Computed values

According to r2SCAN+SOC, HgInPTe (space group R3m) has a volume of the conventional unit cell (hexagonal axes) of 359.3 Å³ and a number of atoms in the cell of 12.

At the r²SCAN level, Ga6AlAsSb6 (space group Imm2) shows a volume of the conventional unit cell of 782.5 Å³ and a number of formula units Z of 2.

According to PBEsol, Sr2IrNiGa4 (space group Pm) has a volume of the conventional unit cell of 162.6 Å³ and a number of atoms in the cell of 8.

According to r2SCAN+rVV10, As4O9F2 (space group #87) has a volume of the conventional unit cell of 400.5 Å³, a number of atoms in the cell of 30 and a volume per atom of 13.35 Å³.

According to r²SCAN, Ca2RhH5 (space group #107) has a volume of the conventional unit cell of 186.2 Å³ and a number of formula units Z of 2.

According to r2SCAN+rVV10, Tl3YU2Se6 (space group #12) has a volume of the conventional unit cell of 710.6 Å³, a number of atoms in the cell of 24 and a volume per atom of 29.61 Å³.

At the r2SCAN+rVV10 level, RhCo5 (space group #189) shows a volume of the conventional unit cell (6 atoms) of 67.25 Å³.

According to r2SCAN+SOC, SrLaCuIn (space group #216) has a volume of the conventional unit cell (Z = 4) of 464.6 Å³.

At the MACE-MPA-0 (machine-learned potential) level, CdNiO2 (space group #156) shows a volume of the conventional unit cell of 57.96 Å³ and a number of atoms in the cell of 4.

At the PBEsol level, CaSi2 (space group #141) shows a volume of the conventional unit cell of 239.8 Å³, a number of atoms in the cell of 12 and a volume per atom of 19.98 Å³.

According to HSE06, IrCoNi2Si2 (space group P4mm) has a volume of the conventional unit cell of 71.43 Å³, a number of atoms in the cell of 6 and a volume per atom of 11.90 Å³.

At the r²SCAN level, MoPb2 (space group #180) shows a volume of the conventional unit cell (Z = 3) of 198.8 Å³.

According to PBEsol, Cd2HfTiO6 (space group R3) has a volume of the conventional unit cell (hexagonal axes) of 371.4 Å³ and a number of formula units Z of 3.

At the r²SCAN level, Ce2ZrSe5 (space group Pnma) shows a volume of the conventional unit cell (Z = 4) of 795.5 Å³ and a volume per atom of 24.86 Å³.

According to MS2, V (space group #229) has a volume of the conventional unit cell of 26.65 Å³ and a number of atoms in the cell of 2.

According to r²SCAN, Ba4Ta2WO12 (space group R-3m) has a volume of the conventional unit cell (hexagonal axes) of 821.9 Å³ and a number of formula units Z of 3.